Computed values

Ge0.5Ir0.5O2 in P42/mnm, random alloy | r²SCAN | crystallographic density Dx: 9.08 g/cm³
amorphous 75.8SiO2·24.2La2O3 | r2SCAN+rVV10 (remark: a learned potential made the glass) | dens.: 4.182 g/cm³ | Young's modulus (Y): 78.403 GPa | ⟨CN_cation⟩: 5.319 | mean nearest-neighbour bond distance: 2.110 Å | energy of formation: -3.314 eV per atom
Sn2Ge2Sb5 in P6/mmm, No. 191 | r2SCAN+rVV10 | crystallographic density Dx: 7.01 g/cm³ | formation energy ΔEcp relative to the most competing phases: 244 meV/atom | cohesive energy per atom: 2.99 eV per atom | D(EF): 0.54 per eV per atom
amorphous Fe65Zr15B20 alloy | r²SCAN (remark: a learned potential made the glass) | dens.: 7.153 g/cm³ | energy of formation: -0.037 eV per atom
MgPd8 in I4/mmm, No. 139 | r²SCAN | crystallographic density Dx: 10.78 g/cm³ | formation energy ΔEcp relative to the most competing phases: 4 meV/atom | cohesive energy per atom: 4.06 eV per atom | D(EF): 1.35 per eV per atom
Co2Pt2PdMn2Ni in C2/m, No. 12 | r²SCAN | crystallographic density Dx: 11.98 g/cm³ | mean NN distance: 2.652 Å | cell length a: 7.730 Å | b-axis lattice constant: 7.262 Å | lattice parameter c: 5.459 Å | interaxial angle β in the conventional cell: 134.9 degrees
Lu2Se in P63/mmc | GGA-PBEsol | crystallographic density Dx: 9.60 g/cm³ | formation energy ΔEcp relative to the most competing phases: 53 meV/atom | D(EF): 0.84 per eV per atom
V3B4 in Immm, No. 71 | r²SCAN | crystallographic density Dx: 5.51 g/cm³ | formation energy ΔEcp relative to the most competing phases: 6 meV/atom | cohesive energy per atom: 6.42 eV per atom | D(EF): 0.38 per eV per atom; vs experiment: density = 5.35 g/cm³ (Cr3B4 type)
CaLa2Co2Si3O12 in I41/acd, No. 142 | r2SCAN+U | crystallographic density Dx: 4.98 g/cm³ | formation energy ΔEcp relative to the most competing phases: 28 meV/atom
V2TaCrNb2C6 in C2, No. 5 | GGA-PBEsol (remark: not the ground state) | crystallographic density Dx: 8.291 g/cm³ | mean NN distance: 2.088 Å | cell length a: 5.265 Å | b-axis lattice constant: 9.123 Å | lattice parameter c: 5.247 Å | interaxial angle β in the conventional cell: 109.6 degrees
V4Al5 in C2/m, No. 12 | r²SCAN | crystallographic density Dx: 4.24 g/cm³ | cohesive energy per atom: 4.35 eV per atom | D(EF): 0.38 per eV per atom
Bi5Nb2O12 in C2/m, No. 12 | r²SCAN | crystallographic density Dx: 8.32 g/cm³
amorphous Ca55Ta31W14 alloy | r²SCAN (remark: a learned potential made the glass) | dens.: 5.530 g/cm³ | mean coordination number: 12.12 | mean nearest-neighbour bond distance: 3.470 Å | energy of formation: 0.356 eV per atom
Zn3BeAlAsS4 in C2, No. 5 | r²SCAN | crystallographic density Dx: 3.79 g/cm³ | formation energy ΔEcp relative to the most competing phases: 34 meV/atom | cohesive energy per atom: 3.57 eV per atom
CoPd5Si3 in Amm2 | r²SCAN | crystallographic density Dx: 9.11 g/cm³ | formation energy ΔEcp relative to the most competing phases: 38 meV/atom | cohesive energy per atom: 4.94 eV per atom | D(EF): 0.30 per eV per atom
amorphous Fe76Zr9B15 alloy | r²SCAN (remark: a learned potential made the glass) | dens.: 7.311 g/cm³ | mean coordination number: 12.155 | mean nearest-neighbour bond distance: 2.563 Å | energy of formation: 0.020 eV per atom